r²SCAN+rVV10 run on 2H-MoS2 [P63/mmc], at 300 K finished: median phonon group velocity (heat-carrying modes, κ_max direction) = 3.3 km/s, median lifetime of heat-carrying phonons along the direction of highest thermal conductivity = 32 ps
DFT-r2SCAN run on Ba1 Ge1 O9 Si3 [P-6c2], at T = 300 K finished: v_median of heat carriers along the axis of smallest κ = 2.1 km/s, median τ of heat-carrying phonons along the direction of lowest κ = 11 ps
DFT-r2SCAN run on Cu1 La1 Mg1 S3 [P21/m], at T = 300 K finished: median phonon group velocity (heat-carrying modes, κ_max direction) = 1.9 km/s, median lifetime of heat-carrying phonons along the direction of highest thermal conductivity = 5.1 ps
DFT-r2SCAN run on calcium ferrite-type CaAl2O4 [Pnma], at T = 600 K finished: v_median of heat carriers along the axis of smallest κ = 4.3 km/s, median τ of heat-carrying phonons along the direction of lowest κ = 2.3 ps
DFT-r2SCAN run on Li1 Na1 Nb2 O4 [P-3m1], at T = 300 K finished: median phonon group velocity (heat-carrying modes, κ_max direction) = 3.5 km/s, median lifetime of heat-carrying phonons along the direction of highest thermal conductivity = 5.4 ps
r²SCAN+rVV10 run on Al1 As1 In2 Se3 [Cm], at T = 600 K finished: v_median of heat carriers along the axis of smallest κ = 1.3 km/s, median τ of heat-carrying phonons along the direction of lowest κ = 16 ps
DFT-r2SCAN run on K2Ni3S4 [Fddd], at 300 K finished: median phonon group velocity (heat-carrying modes, κ_max direction) = 1.8 km/s, median lifetime of heat-carrying phonons along the direction of highest thermal conductivity = 4.0 ps
r²SCAN+rVV10 run on Bi1 F1 Mg1 O2 [P4mm], at T = 600 K finished: median phonon group velocity (heat-carrying modes, κ_max direction) = 2.2 km/s, median lifetime of heat-carrying phonons along the direction of highest thermal conductivity = 6.3 ps
DFT-r2SCAN run on Cr1 Na1 S1 Se1 [R3m], at T = 300 K finished: median phonon group velocity (heat-carrying modes, κ_max direction) = 2.0 km/s, median lifetime of heat-carrying phonons along the direction of highest thermal conductivity = 7.2 ps
r²SCAN+rVV10 run on S6 Sb3 Y1 [P21/m], at T = 300 K finished: v_median of heat carriers along the axis of smallest κ = 1.5 km/s, median τ of heat-carrying phonons along the direction of lowest κ = 36 ps
r²SCAN+U run on MnVO4 [Imma], at 600 K finished: v_median of heat carriers along the axis of smallest κ = 2.6 km/s, median τ of heat-carrying phonons along the direction of lowest κ = 3.5 ps
r²SCAN+rVV10 run on VSbSe3 [Pnma], at 300 K finished: median phonon group velocity (heat-carrying modes, κ_max direction) = 1.6 km/s, median lifetime of heat-carrying phonons along the direction of highest thermal conductivity = 12 ps
r²SCAN+rVV10 run on Cs2Pd3S4 [Fmmm], at 300 K finished: median phonon group velocity (heat-carrying modes, κ_max direction) = 1.4 km/s, median lifetime of heat-carrying phonons along the direction of highest thermal conductivity = 8.3 ps
DFT-r2SCAN run on CsPdAlF6 [Pnma], at 300 K finished: median phonon group velocity (heat-carrying modes, κ_max direction) = 1.8 km/s, median lifetime of heat-carrying phonons along the direction of highest thermal conductivity = 0.60 ps
DFT-r2SCAN run on Ca2 Cu2 Hf1 S5 [C2/m], at T = 300 K finished: v_median of heat carriers along the axis of smallest κ = 1.5 km/s, median τ of heat-carrying phonons along the direction of lowest κ = 8.3 ps
r²SCAN+rVV10 run on Br2 Cu1 [C2/m], at T = 300 K finished: v_median of heat carriers along the axis of smallest κ = 0.93 km/s, median τ of heat-carrying phonons along the direction of lowest κ = 17 ps
DFT-r2SCAN run on Ga1 K1 O6 Se2 [Pnma], at T = 300 K finished: median phonon group velocity (heat-carrying modes, κ_max direction) = 2.1 km/s, median lifetime of heat-carrying phonons along the direction of highest thermal conductivity = 3.8 ps
r²SCAN+rVV10 run on InS [C2/m], at 600 K finished: v_median of heat carriers along the axis of smallest κ = 1.1 km/s, median τ of heat-carrying phonons along the direction of lowest κ = 7.1 ps
DFT-r2SCAN run on Cu2(AsO4)Cl [P21/m], at 300 K finished: v_median of heat carriers along the axis of smallest κ = 1.5 km/s, median τ of heat-carrying phonons along the direction of lowest κ = 7.0 ps
r²SCAN+U run on BaNiTeO6 [P312], at 600 K finished: v_median of heat carriers along the axis of smallest κ = 2.1 km/s, median τ of heat-carrying phonons along the direction of lowest κ = 8.0 ps
DFT-r2SCAN run on Ac1 La1 O2 Te1 [I4mm], at T = 300 K finished: v_median of heat carriers along the axis of smallest κ = 1.6 km/s, median τ of heat-carrying phonons along the direction of lowest κ = 29 ps
DFT-r2SCAN run on α-AlO(OH), at T = 600 K finished: median phonon group velocity (heat-carrying modes, κ_max direction) = 3.9 km/s, median lifetime of heat-carrying phonons along the direction of highest thermal conductivity = 1.4 ps
r²SCAN+rVV10 run on Br1 O1 Sc1 [Pmmn], at T = 300 K finished: median phonon group velocity (heat-carrying modes, κ_max direction) = 2.8 km/s, median lifetime of heat-carrying phonons along the direction of highest thermal conductivity = 2.4 ps
r²SCAN+rVV10 run on Co1 K2 Se2 [Ibam], at T = 300 K finished: v_median of heat carriers along the axis of smallest κ = 1.2 km/s, median τ of heat-carrying phonons along the direction of lowest κ = 7.9 ps
r²SCAN+rVV10 run on Ag2SnSiTe4 [Fmm2], at 300 K finished: v_median of heat carriers along the axis of smallest κ = 0.99 km/s, median τ of heat-carrying phonons along the direction of lowest κ = 8.8 ps
r²SCAN+U run on Mn2 Na4 O5 [Fddd], at T = 600 K finished: median phonon group velocity (heat-carrying modes, κ_max direction) = 3.2 km/s, median lifetime of heat-carrying phonons along the direction of highest thermal conductivity = 2.5 ps
r²SCAN+rVV10 run on MoO3-II [P21/m], at 300 K finished: v_median of heat carriers along the axis of smallest κ = 1.9 km/s, median τ of heat-carrying phonons along the direction of lowest κ = 16 ps
r²SCAN+rVV10 run on As2 In1 K2 Li1 [Cmce], at T = 300 K finished: v_median of heat carriers along the axis of smallest κ = 1.5 km/s, median τ of heat-carrying phonons along the direction of lowest κ = 18 ps
DFT-r2SCAN run on Mg2 N3 Ta1 [C2/c], at T = 300 K finished: v_median of heat carriers along the axis of smallest κ = 2.3 km/s, median τ of heat-carrying phonons along the direction of lowest κ = 40 ps
r²SCAN+rVV10 run on Ge1 Se1 [R-3m], at T = 600 K finished: median phonon group velocity (heat-carrying modes, κ_max direction) = 1.7 km/s, median lifetime of heat-carrying phonons along the direction of highest thermal conductivity = 5.2 ps
r²SCAN+rVV10 run on Mn1 S6 Ta2 [C2/m], at T = 300 K finished: median phonon group velocity (heat-carrying modes, κ_max direction) = 2.7 km/s, median lifetime of heat-carrying phonons along the direction of highest thermal conductivity = 25 ps
r²SCAN+rVV10 run on As1 P1 Sr2 Zn1 [Cmc21], at T = 300 K finished: v_median of heat carriers along the axis of smallest κ = 1.7 km/s, median τ of heat-carrying phonons along the direction of lowest κ = 3.9 ps